First-principles data

| Compound | Symmetry | Method | Result |
|---|---|---|---|
| TcRh$_3$ | P6$_3$/mmc, No. 194 | the RPA on formation and cohesion (on r2SCAN's orbitals) | RPA cohesive energy 6.08 eV per atom; ACFDT-RPA formation energy -0.111 eV per atom |
| RaBiO$_2$Cl | Cmcm, No. 63 | the RPA on formation and cohesion (on r2SCAN's orbitals) | RPA cohesive energy 4.18 eV per atom; ACFDT-RPA formation energy -2.188 eV per atom |
| Pd$_6$In$_5$ | Immm, No. 71 | the RPA on formation and cohesion (on r2SCAN's orbitals) | RPA cohesive energy 3.58 eV per atom |